Calculations on C14H10CuN2O8 (space group P-1) with r2SCAN+rVV10 yield a magnitude of the Cu quadrupole coupling constant of 35.8 MHz and a highest ν_NQR(Cu) of 18.4 MHz.
With r2SCAN, we obtain for MgAgAsO₄ (space group I4̄) a magnitude of the O quadrupole coupling constant of 7.34 MHz and a highest ν_NQR(O) of 2.15 MHz.
Calculations on SrNaRbCl₄ (space group P2₁/m) with r2SCAN+rVV10 yield a magnitude of the Na quadrupole coupling constant of 2.77 MHz, a highest ν_NQR(Na) of 1.41 MHz, a principal component of the electric field gradient at the strontium site of 5.18 ×10²¹ V/m², an asymmetry parameter of the electric field gradient at Sr of 0.79, a magnitude of the Sr quadrupole coupling constant of 38.2 MHz and a highest ν_NQR(Sr) of 6.04 MHz.
Calculations on VSrTeO₆ (space group P312) with r2SCAN yield a magnitude of the V quadrupole coupling constant of 12.4 MHz, a highest ν_NQR(V) of 2.65 MHz, a principal component of the electric field gradient at the tellurium site of 2.09 ×10²¹ V/m², an asymmetry parameter of the electric field gradient at Te of 0.54, a principal component of the electric field gradient at the oxygen site of 8.61 ×10²¹ V/m² and an asymmetry parameter of the electric field gradient at O of 0.40.